{"formula": "SrTa3O4", "sg": "Cmmm", "xc": "r2SCAN", "cell volume V (Z = 8) [Å³]": 882.6}
{"formula": "AlNbVO6", "sg": "P42nm", "xc": "r2SCAN+U", "unit cell volume (18 atoms) [Å³]": 182.2}
{"formula": "BaMg2O3", "sg": "Immm", "xc": "r2SCAN", "unit-cell volume (Z = 2) [Å³]": 158.6}
{"formula": "SnO2", "sg": "I-42d", "xc": "PBE", "volume of the unit cell [Å³]": 275.8, "number of formula units Z": 4}
{"formula": "KNaTiF6", "sg": "P312", "xc": "MS1", "unit cell volume (9 atoms) [Å³]": 151.3, "volume per atom [Å³]": 16.81}
{"formula": "BaIr6B3", "sg": "P-6m2", "xc": "r2SCAN", "cell volume [Å³]": 155.3, "number of atoms in the cell": 10}
{"formula": "matlockite-type SrFCl", "xc": "vdW-DF2", "cell volume [Å³]": 127.6, "number of atoms in the cell": 6}
{"formula": "rocksalt titanium(IV) carbide", "sg": "Fm-3m", "xc": "r2SCAN-L", "unit-cell volume [Å³]": 81.30, "number of atoms in the cell": 8}
{"formula": "AgCu5", "sg": "Amm2", "xc": "r2SCAN", "cell volume V (Z = 2) [Å³]": 150.1, "volume per atom [Å³]": 12.51}
{"formula": "BiSbSeTe2", "sg": "Cm", "xc": "rev-vdW-DF2", "unit cell volume [Å³]": 950.2, "number of formula units Z": 6}
{"formula": "Sr2MoOS3", "sg": "Pc", "xc": "r2SCAN", "unit cell volume (Z = 8) [Å³]": 1198}
{"formula": "β-H2CdO2", "xc": "SevenNet-0+D3(BJ) (machine-learned potential)", "conventional cell volume (Z = 1) [Å³]": 50.60}
{"formula": "Cd3ZnSe4", "sg": "P3m1", "xc": "PBE", "volume of the conventional unit cell [Å³]": 226.1, "number of formula units Z": 1}
{"formula": "Ga7AlN8", "sg": "P-4m2", "xc": "MACE-MPA-0 (machine-learned potential)", "volume of the conventional unit cell [Å³]": 184.8, "number of atoms in the cell": 16}
{"formula": "NaZnBiSb", "sg": "I4/mmm", "xc": "HSE06", "unit cell volume (16 atoms) [Å³]": 452.3}
{"formula": "GeAsSe", "sg": "Pnna", "xc": "PET-OMat-S+D3(BJ) (machine-learned potential)", "unit-cell volume [Å³]": 606.1, "number of atoms in the cell": 24}